DFT results

When barium metavanadate (C2/m) is calculated with DFT-r2SCAN, the highest longitudinal-optic (LO) polar mode frequency is 1040 1/cm. We ran DFT-r2SCAN on Zr4TiCu (P4/mmm) and found that its abs(C_Q) for Cu is 16.6 MHz and its highest ν_NQR(Cu) is 8.32 MHz. We ran DFT-r2SCAN on the (100) surface of Fe2Al3Si (Fd-3m) (ending in Al over 2 Fe) and found that its workfunction is 4.49 eV. We ran PET-OMat-S (machine-learned potential) on Mo4Pt (R-3m) and found that its ΔH_f is 0.04 eV per atom. When Ta3Rh (Pm-3n) is calculated with DFT-r2SCAN, the principal EFG component V_zz at the Ta site is 17.9 ×10²¹ V/m², the quadrupole asymmetry parameter for tantalum is 0.00, the abs(C_Q) for Ta is 1372 MHz, the highest ν_NQR(Ta) is 294 MHz and the principal EFG component V_zz at the Rh site is 0.00 ×10²¹ V/m². When Co2FeAl (Fm-3m) (-1% biaxial strain in the (001) plane) is calculated with EAM (force field), the lowest optical-branch frequency at the BZ center (negative for an imaginary mode) is 195.0 1/cm. When ZrTi3N (Pm-3m) (double counting: fixed, bands: r2scan, kelvin: 600) is calculated with r2SCAN+DMFT at 600 K with a fixed double counting, the magnetic-ion contribution to the states at the poorer edge of the DMFT gap (0 if there is no gap or a wide band sets it) is 0.00 %. We ran DFT-PBEsol on Sc2Pd2Zn (Immm) and found that its bulk modulus K is 117 GPa.